Computed values

## hexagonal CoGeTi (P-62m, #189), biaxially strained by +2.4% in the (0001) plane
PBEsol+DMFT results
electronic specific heat coefficient Cel/T: 9.837 mJ/(mol K²)

## (0001) rhombohedral NiSbSn surface (R-3m, #166), film 21.1 angstroms in thickness
PBEsol+DMFT results
electronic specific heat coefficient Cel/T: 4.287 mJ/(mol K²)

## tetragonal Pd4W (I4/m, #87)
PBEsol+DMFT results
electronic specific heat coefficient Cel/T: 9.735 mJ/(mol K²)

## VFe2NiPt (P2/m), 1 + 1 superlattice
PBEsol+DMFT results
electronic specific heat coefficient Cel/T: 42.285 mJ/(mol K²)